| crystal | symmetry | method | remark | result |
|---|---|---|---|---|
| rhombohedral GaSc$_{2}$AlO$_{6}$ | #146 | SevenNet-l3i5 (machine-learned potential) | - | unit cell volume (hexagonal axes) 315.6 Å³; number of formula units Z 3 |
| hexagonal InScSe$_{3}$ | #194 | MACE-MPA-0 (machine-learned potential) | - | unit cell volume (Z = 2) 273.3 Å³ |
| ReO3 | P6322 | MACE-MPA-0 (machine-learned potential) | - | unit cell volume (8 atoms) 95.78 Å³; volume per atom 11.97 Å³ |
| triclinic MnAlF$_{6}$ | #2 | r2SCAN+U | - | unit cell volume 91.76 Å³; number of formula units Z 1; volume per atom 11.47 Å³ |
| hexagonal iron monoarsenide | #194 | PET-OMat-S (machine-learned potential) | not the ground state | unit cell volume (4 atoms) 56.83 Å³ |
| triclinic RbPbSbBr$_{5}$Cl | #1 | r2SCAN | - | unit cell volume (Z = 1) 359.9 Å³; volume per atom 39.99 Å³ |
| monoclinic Y$_{2}$ReIr$_{3}$B$_{4}$ | #5 | PBE | - | unit cell volume (20 atoms) 297.2 Å³; volume per atom 14.86 Å³ |
| KAlS2 | P212121 | r2SCAN+rVV10 | - | unit cell volume 389.9 Å³; number of formula units Z 4 |
| cristobalite-type aluminum orthophosphate | #82 | PBE | - | unit cell volume (Z = 2) 193.5 Å³ |
| orthorhombic InAlAsSb | #59 | PBEsol | - | unit cell volume 179.3 Å³; number of formula units Z 2 |
| ZrFe2Ir5 | I4/mmm | PBE | - | unit cell volume 232.2 Å³; number of atoms in the cell 16 |
| rhombohedral Li$_{2}$GeMoO$_{6}$ | #148 | optB88-vdW | - | unit cell volume (hexagonal axes) 296.1 Å³; number of formula units Z 3 |
| rhombohedral In$_{2}$GaAlO$_{6}$ | #146 | r2SCAN+rVV10 | - | unit cell volume (hexagonal axes) 315.0 Å³; number of formula units Z 3 |
| orthorhombic Pd$_{3}$Au$_{2}$Al | #65 | r2SCAN | - | unit cell volume 372.6 Å³; number of atoms in the cell 24; volume per atom 15.52 Å³ |
| hexagonal Ta$_{4}$Cr$_{3}$ | #191 | PET-OMat-S (machine-learned potential) | - | unit cell volume 108.6 Å³; number of formula units Z 1 |
| rhombohedral AgZn$_{2}$Ga | #160 | HSE06 | - | unit cell volume (hexagonal axes) 197.9 Å³; number of formula units Z 3 |
| rhombohedral V$_{5}$Al$_{2}$C$_{3}$ | #166 | r2SCAN | - | unit cell volume (hexagonal axes) 337.8 Å³; number of formula units Z 3; volume per atom 11.26 Å³ |
| Sr2ZnSi | P21/m | r2SCAN | - | unit cell volume 235.6 Å³; number of atoms in the cell 8 |
| rhombohedral tungsten disulphide | - | PET-OMat-S+D3(BJ) (machine-learned potential) | - | unit cell volume (hexagonal axes, Z = 3) 158.6 Å³ |
| GeSi7 | P-4m2 | GFN1-xTB (tight binding) | - | unit cell volume 177.9 Å³; number of formula units Z 1 |
| rhombohedral Na$_{5}$Tl$_{2}$Bi | #160 | r2SCAN | - | unit cell volume (hexagonal axes) 655.7 Å³; number of atoms in the cell 24 |
| monoclinic Hf$_{2}$Nb$_{2}$C$_{3}$ | #12 | r2SCAN | - | unit cell volume 188.0 Å³; number of formula units Z 2; volume per atom 13.43 Å³ |
| Cu4WO5 | Cm | r2SCAN | - | unit cell volume 259.8 Å³; number of atoms in the cell 20; volume per atom 12.99 Å³ |
| hexagonal PtSSe | #187 | PBE+D3(BJ) | - | unit cell volume (6 atoms) 112.3 Å³; volume per atom 18.71 Å³ |
| β-gallium monosulfide | - | PET-MAD-S 1.6+D3(BJ) (machine-learned potential) | - | unit cell volume 171.2 Å³; number of formula units Z 4 |
| B2 IrAl | - | PET-OMat-S (machine-learned potential) | - | unit cell volume 27.39 Å³; number of formula units Z 1 |
| orthorhombic ScInN$_{2}$ | #33 | r2SCAN | - | unit cell volume (16 atoms) 239.0 Å³; volume per atom 14.94 Å³ |
| cubic Sc$_{3}$HfC$_{3}$ | #214 | r2SCAN+rVV10 | - | unit cell volume (56 atoms) 824.3 Å³ |
| monoclinic CaCr$_{2}$SnO$_{6}$ | #5 | PBE+U | - | unit cell volume (Z = 4) 491.2 Å³ |
| trigonal B$_{2}$NP | #156 | r2SCAN+SOC | - | unit cell volume (4 atoms) 35.17 Å³; volume per atom 8.791 Å³ |
| tetragonal La$_{3}$Si$_{2}$ | #127 | r2SCAN | - | unit cell volume 283.2 Å³; number of formula units Z 2 |
| HfZr2Co | Cmc21 | r2SCAN+rVV10 | - | unit cell volume 309.7 Å³; number of formula units Z 4 |